First-principles data

r2SCAN+U predicts that monoclinic Sm₅V₂O₁₂ (C2/m, no. 12) has a distance to the next valence band of its spin of 0.91 eV.

r2SCAN+rVV10 predicts that monoclinic RbFeZrSe₃ (P2₁/m, no. 11) has a distance to the next valence band of its spin of 0.00 eV.

r2SCAN+rVV10 gives tetragonal CdMnIn₄Se₈ (P4̄, no. 81) a distance to the next valence band of its spin of 0.00 eV.

r2SCAN+U predicts that tetragonal RaYCuFeO₅ (P4mm, no. 99) has a distance to the next valence band of its spin of 0.76 eV.

r2SCAN+U predicts that tetragonal Ca₆MoO₈ (I4/mmm, no. 139) has a distance to the next valence band of its spin of 0.00 eV.

DFT (r2SCAN) gives Na3MnIn3S8 (R-3m) a distance to the next valence band of its spin of 0.00 eV.

r2SCAN+U+rVV10 predicts that cubic Cs₂RbFeCl₆ (Fm3̄m, no. 225) has a distance to the next valence band of its spin of 0.00 eV.

DFT (r2SCAN) gives cubic Ba₂InOsO₆ (Fm3̄m, no. 225) a distance to the next valence band of its spin of 0.33 eV.

r2SCAN+rVV10 predicts that hexagonal La₃AlVSe₇ (P6₃, no. 173) has a distance to the next valence band of its spin of 0.18 eV.

r2SCAN+U gives Sr2NbMoO6 (Fm-3m) a distance to the next valence band of its spin of 0.48 eV.

r2SCAN+U gives Sr3MnTi2O9 (P-3m1) a distance to the next valence band of its spin of 0.00 eV.

r2SCAN+rVV10 predicts that triclinic Na₂AgCdBr₆ (P1, no. 1) has a distance to the next valence band of its spin of 0.07 eV.

DFT (r2SCAN) gives tetragonal LaCuNb₂O₇Cl (P4/mmm, no. 123) a distance to the next valence band of its spin of 0.64 eV.

DFT (r2SCAN) predicts that monoclinic ReP₂O₇ (P2₁, no. 4) has a distance to the next valence band of its spin of 0.00 eV.

r2SCAN+U predicts that trigonal Tl₃CdNi₂F₉ (P3̄m1, no. 164) has a distance to the next valence band of its spin of 0.12 eV.

r2SCAN+rVV10 gives tetragonal cesium hexachloroosmate (I4/mmm, no. 139) a distance to the next valence band of its spin of 0.00 eV.

r2SCAN+U gives monoclinic Mg₂Ni(SeO₃)₂Cl₂ (C2/m, no. 12) a distance to the next valence band of its spin of 0.10 eV.

r2SCAN+U gives CeTiF7 (P21) a distance to the next valence band of its spin of 0.00 eV.

r2SCAN+U gives orthorhombic LaMo₂F₁₁ (Ibam, no. 72) a distance to the next valence band of its spin of 0.00 eV.

r2SCAN+rVV10 predicts that KGdMgS3 (P21/m) has a distance to the next valence band of its spin of 0.00 eV.

r2SCAN+rVV10 gives monoclinic Tl₃AcU₂Te₆ (C2/m, no. 12) a distance to the next valence band of its spin of 0.00 eV.

r2SCAN+U gives orthorhombic Ni₃MoO₄(TeO₃)₂ (P2₁2₁2₁, no. 19) a distance to the next valence band of its spin of 0.00 eV.

r2SCAN+rVV10 gives KTlRuCl6 (C2) a distance to the next valence band of its spin of 0.46 eV.

r2SCAN+U gives monoclinic NH₄FeBP₂O₈(OH) (P2₁/c, no. 14) a distance to the next valence band of its spin of 0.00 eV.